Calculated properties

compound	symmetry	system	method	remark	result
epsilon-NiIn (0001) surface	P6/mmm	outermost layer a half-occupied layer of In, subsurface Ni3In	r2SCAN meta-GGA	-	surface formation energy 1.39 J m⁻²
NaPSe3	C2/m	-	HSE06 hybrid DFT	-	lattice parameter a 11.79 Å; lattice parameter b 8.185 Å; cell parameter along the c axis 6.909 Å; ρ_calc 3.490 g/cm^3; average nearest-neighbor distance 2.344 Å; conventional-cell β 123.8 degrees
Ir3Zn	P4/mmm	-	SevenNet-l3i5 (machine-learned potential)	-	softest optical mode frequency at q = 0 (negative if unstable) 85.99 cm^-1
LaRhSe	P3m1	-	r2SCAN meta-GGA	-	DOS at the Fermi level 0.10 per eV per atom
Sr2RuIrO6	R-3	-	r2SCAN meta-GGA	-	magnetization 0.29 T
Li4NiFeO6	C2	-	r²SCAN+U	-	per-atom electron population of the occupied Ni(3d) states 8.0; centroid of the occupied Ni 3d PDOS (E_VBM = 0) -4.02 eV; per-atom electron population of the occupied Fe(3d) states 5.9; centroid of the occupied Fe 3d PDOS (E_VBM = 0) -3.91 eV; per-atom electron population of the occupied O(2p) states 5.1; centroid of the occupied O 2p PDOS (E_VBM = 0) -2.90 eV
ordered BaTe0.75S0.25	P2/c	-	r²SCAN+rVV10	-	stiffness matrix element C44 28.5 GPa; stiffness matrix element C55 28.9 GPa; stiffness matrix element C66 21.0 GPa; stiffness matrix element C15 -11.2 GPa; stiffness matrix element C25 10.9 GPa; stiffness matrix element C35 0.0 GPa
ZrRhCuSi2	I-4m2	silver-on-copper substitution, sublattice concentration 1/5	DFT-LDA	-	density of states within about 0.4 eV of the Fermi energy 0.491 states/eV per atom
TmC3O6H3	R3m	-	HSE06 hybrid DFT	-	largest local spin magnetic moment μ_spin 1.988 Bohr magnetons
zircon-type YVO4	-	fluorine-on-oxygen substitution	HSE06 hybrid DFT	further charges may be stable	(+1/0) donor level above the valence band 3.09 eV; (+1/0) donor level below the conduction band 1.48 eV
KAs	P212121	-	r²SCAN and r²SCAN+rVV10	signs depend on the cell's orientation	Pockels coefficient r41 2.62 pm/V; Pockels coefficient r52 1.60 pm/V; Pockels coefficient r63 1.25 pm/V
hexagonal Co2Ge	P63/mmc	-	r2SCAN meta-GGA	-	highest magnetic moment on any atom 1.57 Bohr magnetons; magnetization 0.00 T; magnitude of the spin polarisation of the Fermi-level density of states 0.00 %; magnetic energy difference ΔE = E_other − EFM (lowest-energy other order) -39.6 meV per magnetic atom